When Ho2(C2O4)(HPO3)2·4H2O in P-1, #2 is calculated with r²SCAN, the rigidity modulus is 26.3 GPa, the elastic modulus is 67.2 GPa, the Poisson ratio is 0.28, the mass per unit volume is 3.52 g cm⁻³, the bulk modulus under hydrostatic loading is 44.1 GPa and the elastic anisotropy index Aᵁ is 2.0.